{"compound": "RbIrCl6", "space_group": "R-3m, no. 166", "method": "r²SCAN+rVV10", "volume [A^3/atom]": 26.0}
{"compound": "AgTeI", "space_group": "P4_1, no. 76", "method": "r²SCAN+rVV10", "ΔHf [eV per atom]": -0.15}
{"compound": "Ti5NbCuGe", "space_group": "Pmm2, no. 25", "method": "DFT (r2SCAN)", "volume [A^3/atom]": 15.8}
{"compound": "RhHg2", "space_group": "P4/mmm", "method": "anisotropic Eliashberg theory in PBEsol", "Tc (aniso. Eliashberg) [K]": 0.0}
{"compound": "tantalum phosphide", "space_group": "P6_3/mmc, no. 194", "method": "DFT (PBE)", "average DOS within approximately ±0.2 eV of the Fermi level [states/eV per atom]": 0.361}
{"compound": "ordered KTa0.5Nb0.5O3", "space_group": "Fm-3m, no. 225", "method": "DFT (PBEsol)", "one-third of the trace of the high-frequency dielectric tensor": 5.986, "polarization-averaged long-wavelength refractive index": 2.447, "birefringence (ne − no)": 0.000, "expt.": "KTa0.5Nb0.5O3 (alloy): refractive index = 2.275 (film, at 488 nm)"}
{"compound": "cubic perovskite cesium cadmium bromide", "space_group": "Pm-3m, no. 221", "method": "DFT (PBEsol)", "frequency of the lowest Γ-point optical mode (negative values denote imaginary frequencies) [cm⁻¹]": 33.14}
{"compound": "NbBeB", "space_group": "P6_3/mmc, no. 194", "method": "DFT (r2SCAN)", "modulus of rigidity [GPa]": 220, "E-modulus [GPa]": 504}
{"compound": "CaC2-I", "space_group": "I4/mmm", "system": "-1.5% uniaxial strain along [110]", "method": "PBE0@PBE", "calculated Eg [eV]": 3.27}
{"compound": "Na3NiSbO5", "space_group": "C2/m, no. 12", "system": "double counting: following, kelvin: 600", "method": "PBEsol+DMFT at 600 K, paramagnetic", "DMFT gap in the paramagnetic phase [eV]": 3.3, "largest long-time local moment (z component, paramagnetic DMFT) [Bohr magnetons]": 1.9, "largest equal-time local moment ⟨m_z²⟩^(1/2) from dynamical mean-field theory (DMFT) [Bohr magnetons]": 1.92}
{"compound": "ThTiCl8", "space_group": "C2, no. 5", "method": "hybrid DFT (HSE06)", "calculated minimum direct energy gap [eV]": 3.55}
{"compound": "LiCaSi", "space_group": "P-6m2", "method": "r²SCAN+rVV10", "volume [A^3/atom]": 20.9}
{"compound": "Ca2AlSbO6", "space_group": "R3, no. 146", "method": "DFT (r2SCAN)", "magnetic moment per atom [μB per atom]": 0.00}
{"compound": "Cs2Ta3I6Cl3", "space_group": "C2/m", "method": "rev-vdW-DF2", "remark": "the crystal is unstable", "decomposition energy for loss of solid I [eV per I atom]": 0.43}
{"compound": "ZrScN2", "space_group": "P4/mmm, no. 123", "method": "DFT (PBEsol)", "remark": "doubtful", "mixing energy relative to ZrN and ScN in the Fm-3m structure [meV/atom]": -54.54}
{"compound": "OsRuAl4", "space_group": "C2/m, no. 12", "system": "+1.2% [010]/[100] shear strain", "method": "DFT (PBEsol)", "frequency of the lowest Γ-point optical mode (negative values denote imaginary frequencies) [cm⁻¹]": 131.6}
{"compound": "Al3P2Sb", "space_group": "P3m1, no. 156", "method": "DFT-LDA", "ΔHf [eV per atom]": -0.38}
{"compound": "LaCu5Al3", "space_group": "Cmcm, no. 63", "method": "DFT (r2SCAN)", "magnetic moment per atom [μB per atom]": 0.00}
{"compound": "B4S6Cl4", "space_group": "P1, no. 1", "method": "r²SCAN+D4", "calculated minimum direct energy gap [eV]": 2.41}
{"compound": "thallium(I) orthovanadate", "space_group": "P6_3, no. 173", "method": "at 0 K, r²SCAN", "max. clamped EO coefficient rij [pm/V]": 15.91, "n³r^S in the optimum orientation [pm/V]": 163.8, "maximum clamped EO figure of merit n³r/εr (εr in the field direction) [pm/V]": 8.58}
{"compound": "CeRu2P2", "space_group": "I4/mmm, no. 139", "method": "DFT (r2SCAN)", "modulus of rigidity [GPa]": 101.5, "E-modulus [GPa]": 245}
{"compound": "In2NbS2", "space_group": "R3m, no. 160", "method": "DFT (r2SCAN)", "volume [A^3/atom]": 22.2}
{"compound": "lead fluoride", "space_group": "P-62c, no. 190", "method": "DFT (r2SCAN)", "magnetic moment per atom [μB per atom]": 0.00}
{"compound": "HfVAl5Si", "space_group": "Pmm2, no. 25", "method": "PBE, from the Fermi surface", "⟨ωp⟩ [eV]": 1.98}
{"compound": "LiNb2Te4", "space_group": "P-3m1, no. 164", "method": "r²SCAN+D4", "ΔHf [eV per atom]": -0.66}
{"compound": "NbTeCl", "space_group": "R3m", "method": "r²SCAN+rVV10", "ΔHf [eV per atom]": -1.02}
{"compound": "rubidium auride", "space_group": "Fm-3m, no. 225", "method": "DFT (r2SCAN)", "ΔHf [eV per atom]": -0.25}
{"compound": "copper(II) fluoride", "space_group": "I4_1/amd, no. 141", "method": "DFT (PBEsol)", "frontier d-electron bandwidth W [eV]": 3.07, "dominant hopping parameter t for the frontier d bands [eV]": 0.394, "electronic dimensionality from the connectivity of the dominant hopping integrals": 2, "frontier d-level spread [eV]": 1.00}
{"compound": "Fe2O2(CO3)", "space_group": "Amm2, no. 38", "method": "DFT (PBE)", "crystal density [g/cc]": 2.74, "formation energy ΔEcp relative to the most competing phases [meV/atom]": 106, "E_coh [eV per atom]": 5.36}
{"compound": "RbTiF5", "space_group": "I4/mmm, no. 139", "method": "r²SCAN+rVV10", "volume [A^3/atom]": 16.9}
{"compound": "ordered Rb0.5Li2.5OF", "space_group": "C222, no. 21", "method": "DFT (PBE)", "volume [A^3/atom]": 11.4}
{"compound": "Zr3AlN", "space_group": "Cmcm, no. 63", "method": "PBEsol, quasi-harmonic to first order", "mean linear thermal expansivity at room temperature calculated with the PBEsol functional [ppm/°C]": 6.6, "DFT-PBEsol average linear TEC in the range 300–1000 K [ppm/°C]": 7.3, "mode-averaged Grüneisen parameter at room temperature calculated with the PBEsol functional": 1.30, "(∂P/∂T)_V at room temperature from PBEsol [MPa/K]": 2.79}